Calculated properties

- CaLa2Pt4Ge3 in P-4m2: r2SCAN electrons per atom (filled shells, Ge 4s) 1.5, band centre from the Fermi level (filled shells, Ge 4s) -9.07 eV, electrons per atom (filled shells, Ge 4p) 3.0, band centre from the Fermi level (filled shells, Ge 4p) -3.43 eV
- BaMoO4(001) (I41/a)/Al2O3(100) (C2/m): r²SCAN+rVV10 work of separation 0.933 J/m², shortest distance across 1.98 Å, interface dipole -0.959 eV